Calculated properties

Calculations on CsI3 [Pnma] with r2SCAN+rVV10 yield a mean Bader charge on cesium atoms of 0.82 e and a mean Bader charge on iodine atoms of -0.27 e.
Calculations on OsOF3 [P212121] with hybrid DFT (HSE06) yield a maximum absolute local magnetic moment on Os (atomic-sphere integration) of 1.03 μB and a maximum absolute local magnetic moment on F (atomic-sphere integration) of 0.10 μB.